Calculated properties

rhombohedral Ni₃Se₂(011̄2)/W(110) [Pm3̄n] stack; r2SCAN+rVV10; work of separation W_sep 3.93 J/m^2; shortest interatomic distance across the interface 2.44 Å; work function of Ni₃Se₂ minus that of W 0.761 eV
hexagonal InGaO₃(101̄2)/rhombohedral AgInO₂(011̄2) stack; r2SCAN+rVV10; work of separation W_sep 1.88 J/m^2; shortest interatomic distance across the interface 2.09 Å; interface dipole (ID) 1.64 eV
cubic Au(111)/orthorhombic ZnSb(100) stack, fit 3; r2SCAN+rVV10 (remark: this method failed a lab check: work of separation); work of separation W_sep 1.34 J/m^2
rhombohedral NaTmS₂(101̄4)/monoclinic Ga₂Se₃(010) stack; r2SCAN+rVV10; work of separation W_sep 0.650 J/m^2; shortest interatomic distance across the interface 2.35 Å; interface dipole (ID) -1.10 eV
Cu(111) on La-ended La2SiO5(010) (X1 oxyorthosilicate structure); r2SCAN+rVV10 (remark: this method failed a lab check: a work of adhesion's change between two substrates); work of separation W_sep 0.860 J/m^2; adhesion energy Wad (capped at twice the metal's surface energy) 0.858 J/m^2; contact angle (CA) 122 deg
I4/mmm Ba4As2O(001) on P-4m2 AlGaAs2(001) [zincblende (100)]; r2SCAN+rVV10; work of separation W_sep 0.95 J/m^2; shortest interatomic distance across the interface 2.44 Å; interface dipole (ID) -1.83 eV
Cd(0001) bonded to sinoite-structured Si₂N₂O(010); r2SCAN+rVV10 (remark: this method failed its lab check); work of separation W_sep 0.86 J/m^2; adhesion energy Wad (capped at twice the metal's surface energy) 0.86 J/m^2; contact angle (CA) 28 deg
RuAl(110) bonded to ZrO2-terminated cubic perovskite-structured BaZrO₃(001); r2SCAN+rVV10 (remark: this method failed a lab check: a work of adhesion's change between two substrates); work of separation W_sep 1.58 J/m^2; adhesion energy Wad (capped at twice the metal's surface energy) 1.58 J/m^2; contact angle (CA) 115 deg
rhombohedral YOF(0001)/rhombohedral Ba₃V₂O₈(0001) stack; r2SCAN+rVV10; work of separation W_sep 0.276 J/m^2; shortest interatomic distance across the interface 2.83 Å; interface dipole (ID) 0.376 eV
orthorhombic LaGaO₃(001)/cubic Si(110) stack; r2SCAN+rVV10; work of separation W_sep 1.92 J/m^2; shortest interatomic distance across the interface 1.75 Å; interface dipole (ID) -2.11 eV
rhombohedral GeSb₂Te₄(0001)/monoclinic YTaO₄(001) stack; r2SCAN+rVV10; work of separation W_sep 0.35 J/m^2; shortest interatomic distance across the interface 3.10 Å; interface dipole (ID) -0.50 eV
hexagonal Ta₃AlC₂(0001)/tetragonal Zr₂Si(101) stack; r2SCAN+rVV10; work of separation W_sep 4.03 J/m^2; shortest interatomic distance across the interface 2.63 Å; work function of Ta₃AlC₂ minus that of Zr₂Si 1.72 eV